Within r2SCAN, tetragonal Fe8Ge2Si9 in P4/mmm, tetragonal is found to have a volume of the unit cell (19 atoms) of 221.0 Å³.